We ran DFT-HSE06 on electrons trapped by the film itself in glassy Nb₂₈.₅₇O₇₁.₄₃ (site-to-site average) (remark: this method failed its lab check; a learned potential made the glass) and found that its effective correlation energy U for charge state -1 is 0.09 eV.